C2H12Fe2N2O10P2 in P2_1/c by r2SCAN+U+rVV10 -> elastic tensor component C44 23.0 GPa, elastic tensor component C55 22.3 GPa, elastic tensor component C66 34.1 GPa, elastic tensor component C15 8.5 GPa, elastic tensor component C25 4.6 GPa, elastic tensor component C35 17.4 GPa
Y3MgRh8 in R3m by DFT (r2SCAN) -> elastic tensor component C11 263 GPa, elastic tensor component C12 123 GPa, elastic tensor component C13 111 GPa, elastic tensor component C33 277 GPa, elastic tensor component C44 58.9 GPa, elastic tensor component C14 -13.9 GPa